Compound & Symmetry & Method & Remark & Result \\
\hline
In3GaSe2S2 & Cm & HSE06+D3 & doubtful: it relaxed to a cell whose proportions differ from the given one's by over 8% & cell volume 417.1 Å³; number of formula units Z 2; volume per atom 26.07 Å³ \\
Ba2Al3FeO8 & P3 & r²SCAN & - & conventional cell volume (14 atoms) 213.8 Å³ \\
AsTe & Fm$\bar{3}$m & GGA-PBEsol & - & volume of the unit cell (Z = 4) 200.3 Å³ \\
NaGeO$_6$I & P312 & PBE0 & - & volume of the conventional unit cell (9 atoms) 113.2 Å³ \\
Li$_3$Mg$_2$Zn$_2$NbS$_8$ & P$\bar{4}$ & SCAN & - & unit-cell volume (Z = 1) 339.7 Å³; volume per atom 21.23 Å³ \\
GdHfTa$_3$C$_5$ & R3m & r²SCAN & - & unit cell volume (hexagonal axes) 366.6 Å³; number of formula units Z 3; volume per atom 12.22 Å³ \\
Na2PO8F & P3 & WC & - & conventional cell volume 216.3 Å³; number of atoms in the cell 12 \\
HfOSe & P4/nmm & MS0 & - & conventional cell volume 86.69 Å³; number of formula units Z 2 \\
LiScTa & P6$_3$/mmc & r²SCAN & - & unit cell volume 111.8 Å³; number of formula units Z 2; volume per atom 18.63 Å³ \\
Na$_2$Ga$_2$SnS$_6$ & Fdd2 & r²SCAN+rVV10 & - & conventional cell volume 2092 Å³; number of atoms in the cell 88 \\
ZrW$_4$C$_5$ & P6$_3$/mmc & GGA-PBE & - & unit cell volume (Z = 2) 218.0 Å³; volume per atom 10.90 Å³ \\
θ-TaN & P-6m2 & PET-OMat-S (machine-learned potential) & - & cell volume 21.92 Å³; number of formula units Z 1; volume per atom 10.96 Å³ \\
MnCoNi$_2$Ge$_2$ & P$\bar{3}$m1 & r²SCAN & - & unit cell volume (6 atoms) 73.08 Å³ \\
AuPdIn & F$\bar{4}$3m & GGA-PBEsol & - & volume of the conventional unit cell 244.1 Å³; number of atoms in the cell 12 \\
Co$_2$Pt & P$\bar{3}$m1 & MACE-MPA-0 (machine-learned potential) & - & volume of the conventional unit cell 38.86 Å³; number of formula units Z 1 \\
TaVWMo & F$\bar{4}$3m & r²SCAN & - & unit-cell volume (16 atoms) 250.2 Å³ \\